First-principles data

At the PET-OMat-S (machine-learned potential) level, CuCa<sub>2</sub>S<sub>3</sub> (#174) shows a cell volume of 165.3 Å³ and a number of atoms in the cell of 6.
According to MACE-MPA-0 (machine-learned potential), AlFeMnMo (#99) has a unit cell volume (Z = 1) of 51.01 Å³.